Simulation summary

At the DFT-LDA level, the Ta-W-Co compound TaW2Co2 (I4/mmm) shows a unit-cell volume of 135.7 Å³ and a number of atoms in the cell of 10.

At the r2SCAN meta-GGA level, Ba8Sr7Pb(O2)16 (P1) shows a unit-cell volume (48 atoms) of 760.8 Å³.

According to PET-MAD-S 1.6 (machine-learned potential), MgAu2Al (Fm-3m) has a unit-cell volume of 265.8 Å³ and a number of formula units Z of 4.

At the r2SCAN meta-GGA level, Hf3Ta2Si3C (P63/mcm) shows a unit-cell volume of 279.4 Å³ and a number of formula units Z of 2.

At the DFT (PBE) level, lutetium platinum silicide (LuPtSi) (Pnma) shows a unit-cell volume of 216.1 Å³ and a number of atoms in the cell of 12.

At the r2SCAN meta-GGA level, Ti2Ni4Pd5Al (P4/mmm) shows a unit-cell volume of 158.0 Å³, a number of atoms in the cell of 12 and a volume per atom of 13.17 Å³.

According to DFT-LDA, the Fe-Co-Ni compound Fe5Co3Ni2 (P4/mmm) has a unit-cell volume of 105.7 Å³ and a number of formula units Z of 1.

At the DFT (PBEsol) level, Cs4Si3S3 (Fmm2) shows a unit-cell volume (Z = 4) of 1371 Å³ and a volume per atom of 34.27 Å³.